First-principles data

In the lab, unstrained GaAs (F-43m) shows a band gap of 1.42 eV (300 K, bulk). Calculations on GaAs (gallium arsenide) (uniaxial strain ∥ [111]: +1.2%) with HSE yield a calculated energy gap of 1.28 eV.
Calculations on Ce3CdAlS7 (P63, No. 173) with r²SCAN yield a calculated energy gap of 0.86 eV.
Calculations on PbHfS3 (R-3) (+1.5% shear strain between [11-20] and [0001]) with r²SCAN yield a calculated energy gap of 1.48 eV.
With HSE, we obtain for WFeP8 (P-31c, No. 163) a calculated energy gap of 0.00 eV.